- GaMnGe [P4/nmm, #129]: r2SCAN net magnetic moment 0.00 μB per formula unit
- Mn3P4 [C2/m]: r2SCAN net magnetic moment 0.00 μB per formula unit
- skutterudite Ru4PrP12: revPBE (remark: 4f moments left out) net magnetic moment 0.00 μB per formula unit
- Ni2Pr2O7 [Fd-3m, #227]: r2SCAN (remark: 4f moments left out) net magnetic moment 0.00 μB per formula unit
- Cd4Sr [I4/mmm, #139]: PBEsol net magnetic moment 0.00 μB per formula unit
- Cs2Sn4Se9 [C2]: r2SCAN net magnetic moment 0.00 μB per formula unit
- Al3Co6MoHf2 [P4/mmm, #123]: PBEsol (remark: doubtful; another spin order may be lower) net magnetic moment 4.26 μB per formula unit
- CdBeSi2P4 [I-4, #82]: r2SCANh net magnetic moment 0.00 μB per formula unit